DFT results

Calculations on tetragonal CuGaCrSe$_4$ (space group P4$_1$22) with r2SCAN meta-GGA yield a magnetic moment per atom of 0.35 μB/atom. With vdW-DF-cx, we obtain for cubic zinc chromite (space group Fd$\bar{3}$m) (remark: in its own antiferromagnetic order) a magnetic moment per atom of 0.00 μB/atom. With r2SCAN meta-GGA, we obtain for rhombohedral Sc$_4$Co$_2$Ru (space group R$\bar{3}$m) a magnetic moment per atom of 0.00 μB/atom. Calculations on hexagonal CsPbTeF (space group P$\bar{6}$m2) with r2SCAN meta-GGA yield a magnetic moment per atom of 0.00 μB/atom. With r2SCAN meta-GGA, we obtain for rhombohedral YHf$_2$NbC$_2$N$_2$ (space group R$\bar{3}$m) a magnetic moment per atom of 0.00 μB/atom. With HSE06 hybrid DFT, we obtain for monoclinic La$_2$Te$_3$O$_{12}$ (space group P2$_1$/c) a magnetic moment per atom of 0.00 μB/atom. With r2SCAN+rVV10, we obtain for monoclinic RuPtSb$_6$ (space group C2/m) a magnetic moment per atom of 0.00 μB/atom. With r2SCAN meta-GGA, we obtain for RhCu2Au (space group P4/mmm) a magnetic moment per atom of 0.00 μB/atom.